Computed values

[r2SCAN with HSE06 band edges] O6ScY3 (space group Ia-3), Sc-on-Y antisite: E(+/0) - E_VBM = 0.76 eV, E_CBM - E(+/0) = 4.61 eV, E(0/-) - E_VBM = 5.12 eV
[r2SCAN] Ba2LaO6Ru (space group R-3), substitutional Ta impurity at the Ba site, 1 out of 6 (remark: doubtful: the moment doesn't fit the electron count, so bands are partly filled on this k-mesh): total spin moment ms of the cell = 4.373 μ_B, maximum local spin moment = 1.737 μ_B
[r2SCAN] B4CrSc (space group Pbam): Vzz at the Sc nucleus = -1.51 ×10²¹ V/m², η of the EFG at Sc = 0.30, size of the Sc NMR quadrupolar coupling CQ = 8.05 MHz, highest nuclear quadrupole resonance frequency of scandium = 1.71 MHz, Vzz at the Cr nucleus = -1.80 ×10²¹ V/m², η of the EFG at Cr = 0.66
[HSE06 + spin-orbit coupling] AlAs–Al0.25Ga0.75As0.875P0.125 heterointerface (substrate: GaAs(001)): ΔEc (second layer relative to the first layer) = 0.143 eV, ΔEv (first layer relative to the second layer) = -0.398 eV, theoretical band gap of the first layer = 1.971 eV, theoretical band gap of the second layer = 1.717 eV
[r2SCAN] Co2B (dicobalt boride) (space group P6_3/mmc): bulk elastic modulus = 238 GPa
[v2-sregTM] PtV5 (space group Cmmm): DOS within ~0.4 eV of EF = 0.880 states/eV per atom
[r2SCAN] AlCu2Zn (space group P4/mmm): size of the Zn NMR quadrupolar coupling CQ = 0.121 MHz, highest nuclear quadrupole resonance frequency of zinc = 0.036 MHz, Vzz at the Al nucleus = -0.19 ×10²¹ V/m², η of the EFG at Al = 0.00, size of the Al NMR quadrupolar coupling CQ = 0.683 MHz, highest nuclear quadrupole resonance frequency of aluminum = 0.205 MHz
[r2SCAN+rVV10] Ba3Pd4Sb4 (space group Pmmm): imaginary part of the interband dielectric function at 3 eV = 9.2, imaginary part of the interband dielectric function at 5 eV = 6.7
[r2SCAN+rVV10 shifted to the HSE06 gap] C8H32N4O16P4 (space group P-1): threshold energy for direct absorption of 1 per micrometer = 7.92 eV, theoretical absorption edge offset above Eg = 0.45 eV, threshold energy for direct absorption of 10 per micrometer = 8.81 eV, α_dir(589 nm) = 0.00 per μm, ideal PCE at 0.5 μm absorber thickness (direct transitions only) = 0.0 %
[r2SCAN] BiGd3O7 (space group P-1), 300 K: lattice thermal conductivity along the a axis = 3.2 W/(m K), lattice contribution to the b-axis thermal conductivity = 3.1 W/(m K), lattice thermal conductivity along the c axis = 3.5 W/(m K)
[LDA] BiMnO4 (space group I4_1/amd), up-up-down-down magnetic structure: magnetic moment = 0.00 μB/atom
[r2SCAN+D3(BJ)] S2Se4Zr3 (space group R3), [0001] axis strained uniaxially by +1%: total energy per atom referenced to zero strain = 0.262 meV/atom, uniaxial stress σ (positive in tension) = 0.334 GPa
[r2SCAN] Si6GeCSn4 (space group C2): calculated density = 4.436 g/cm3, mean distance to the closest neighbouring atom = 2.304 Å, a = 5.651 Å, b = 17.08 Å, c-axis length = 5.649 Å, lattice angle β of the conventional cell = 90.30 degrees
[PET-OMAD-S (machine-learned potential)] As2YZr (space group R-3m): lowest Γ-point phonon frequency excluding acoustic modes (imaginary reported as negative) = 142.7 cm-1
[PBEsol] Mo5Nb4 (space group I4/mmm), substitutional Zr impurity at the Nb site, 1 out of 12: energy of substitution = 0.35 eV
[MS2] Sn3CuNi2 (space group R-3c) (remark: doubtful: it includes the strain energy of another functional's geometry): formation enthalpy = -0.24 eV/atom
[HSEsol] AlCdN3Si (space group P2_1), (100)-plane biaxial strain: +1.5%: V/N = 11.3 Å3/atom
[r2SCAN] In8NiSc2 (space group P4/mmm): a = 4.510 Å, c-axis length = 11.74 Å, calculated density = 7.422 g/cm3, mean distance to the closest neighbouring atom = 2.935 Å
[r2SCAN+rVV10] Br10CoY6 (space group P-1) (remark: without LO-TO splitting): top zone-centre optical mode = 260 cm-1
[r2SCAN] RbNaNiAs2 (space group Cmcm): energy above hull (E_hull) = 0.0 meV/atom, E_coh = 2.96 eV/atom, calculated density = 4.36 g/cm3
[r2SCAN] AgSe (space group C2/m): theoretical band-gap energy = 0.00 eV
[r2SCAN] orthorhombic calcium ferrate(IV), (0 0 1) slab: work function = 5.71 eV
[r2SCAN] Fe2Sn3Ti3 (space group P-62m): Vzz at the Sn nucleus = -11.8 ×10²¹ V/m², η of the EFG at Sn = 0.65
[HSE06] C14H15FN2O2S (space group P-1): theoretical smallest direct gap = 3.98 eV, theoretical SOC-corrected band gap = 3.93 eV